Compound	Symmetry	Method	Result
fresnoite-type Rb2V3O8	-	r2SCAN+U	Rb 4p electron count per atom (filled states) 6.0; occupied Rb 4p band center relative to the valence band maximum -10.11 eV; V 3d electron count per atom (filled states) 3.0; occupied V 3d band center relative to the valence band maximum -4.56 eV; O 2p electron count per atom (filled states) 4.8; occupied O 2p band center relative to the valence band maximum -3.85 eV
C4H12Mo5N2O16	C2/c	r2SCAN+U+rVV10	N 2p electron count per atom (filled states) 3.6; occupied N 2p band center relative to the valence band maximum -6.54 eV; H 1s electron count per atom (filled states) 0.6; occupied H 1s band center relative to the valence band maximum -5.28 eV; Mo 4d electron count per atom (filled states) 3.3; occupied Mo 4d band center relative to the valence band maximum -3.83 eV
Sr5FeMo4O15	P1	r2SCAN+U	Fe 3d electron count per atom (filled states) 5.7; occupied Fe 3d band center relative to the valence band maximum -6.77 eV; Mo 4d electron count per atom (filled states) 3.7; occupied Mo 4d band center relative to the valence band maximum -4.47 eV; O 2p electron count per atom (filled states) 5.1; occupied O 2p band center relative to the valence band maximum -4.08 eV
C8H6Br2Cu2N4	P21/c	r2SCAN+rVV10	Cu 3d electron count per atom (filled states) 9.6; occupied Cu 3d band center relative to the valence band maximum -1.07 eV; C 2p electron count per atom (filled states) 2.4; occupied C 2p band center relative to the valence band maximum -6.29 eV; N 2p electron count per atom (filled states) 3.0; occupied N 2p band center relative to the valence band maximum -5.88 eV
YMgCu	P-62m	r2SCAN	Y 4d electron count per atom (filled states) 2.4; EF-referenced center of mass of the occupied Y 4d partial DOS -1.63 eV; Cu 3d electron count per atom (filled states) 9.7; EF-referenced center of mass of the occupied Cu 3d partial DOS -3.17 eV
Ta2V3Pt	P63/mmc	r2SCAN	Ta 5d electron count per atom (filled states) 4.0; EF-referenced center of mass of the occupied Ta 5d partial DOS -2.16 eV; V 3d electron count per atom (filled states) 4.0; EF-referenced center of mass of the occupied V 3d partial DOS -1.75 eV; Pt 5d electron count per atom (filled states) 8.7; EF-referenced center of mass of the occupied Pt 5d partial DOS -4.92 eV
Rb2AuF	Pnma	r2SCAN+rVV10	Rb 4p electron count per atom (filled states) 6.0; occupied Rb 4p band center relative to the valence band maximum -9.75 eV; Au 5d electron count per atom (filled states) 10; occupied Au 5d band center relative to the valence band maximum -1.29 eV; F 2p electron count per atom (filled states) 5.9; occupied F 2p band center relative to the valence band maximum -2.41 eV
Ag3SiCl2F6	C2/m	r2SCAN	F 2p electron count per atom (filled states) 5.7; EF-referenced center of mass of the occupied F 2p partial DOS -4.06 eV
Na2(NH3)8P3H3	P21/m	r2SCAN+rVV10	P 3p electron count per atom (filled states) 3.7; occupied P 3p band center relative to the valence band maximum -2.44 eV; N 2p electron count per atom (filled states) 4.4; occupied N 2p band center relative to the valence band maximum -5.90 eV; H 1s electron count per atom (filled states) 0.5; occupied H 1s band center relative to the valence band maximum -7.45 eV
Ag14ZnSb	Amm2	r2SCAN	Ag 4d electron count per atom (filled states) 9.9; EF-referenced center of mass of the occupied Ag 4d partial DOS -4.83 eV; Zn 3d electron count per atom (filled states) 10; EF-referenced center of mass of the occupied Zn 3d partial DOS -7.77 eV; Sb 5s electron count per atom (filled states) 1.8; EF-referenced center of mass of the occupied Sb 5s partial DOS -9.70 eV
ye'elimite (C4A3$)	I-43m	r2SCAN	Al 3p electron count per atom (filled states) 0.7; occupied Al 3p band center relative to the valence band maximum -2.45 eV; S 3p electron count per atom (filled states) 1.2; occupied S 3p band center relative to the valence band maximum -6.26 eV; O 2p electron count per atom (filled states) 5.2; occupied O 2p band center relative to the valence band maximum -1.78 eV
Sc2Ir4GaSi3	P-4m2	r2SCAN	Sc 3d electron count per atom (filled states) 1.7; EF-referenced center of mass of the occupied Sc 3d partial DOS -2.24 eV; Ir 5d electron count per atom (filled states) 8.2; EF-referenced center of mass of the occupied Ir 5d partial DOS -3.44 eV; Ga 4s electron count per atom (filled states) 1.1; EF-referenced center of mass of the occupied Ga 4s partial DOS -7.59 eV
NiRuAs6	C2/m	r2SCAN	As 4p electron count per atom (filled states) 3.3; EF-referenced center of mass of the occupied As 4p partial DOS -3.62 eV
C5H5CoN7O2	P21/c	r2SCAN+rVV10	N 2p electron count per atom (filled states) 3.0; occupied N 2p band center relative to the valence band maximum -5.39 eV; H 1s electron count per atom (filled states) 0.5; occupied H 1s band center relative to the valence band maximum -7.16 eV
HfNbGaC	P-3m1	r2SCAN	Hf 5d electron count per atom (filled states) 2.9; EF-referenced center of mass of the occupied Hf 5d partial DOS -2.87 eV; Nb 4d electron count per atom (filled states) 4.1; EF-referenced center of mass of the occupied Nb 4d partial DOS -3.08 eV; Ga 4s electron count per atom (filled states) 1.2; EF-referenced center of mass of the occupied Ga 4s partial DOS -6.14 eV
Ba2PtCuZn6	R-3m	r2SCAN	Ba 5p electron count per atom (filled states) 6.0; EF-referenced center of mass of the occupied Ba 5p partial DOS -14.09 eV; Pt 5d electron count per atom (filled states) 9.4; EF-referenced center of mass of the occupied Pt 5d partial DOS -3.58 eV; Cu 3d electron count per atom (filled states) 9.8; EF-referenced center of mass of the occupied Cu 3d partial DOS -3.28 eV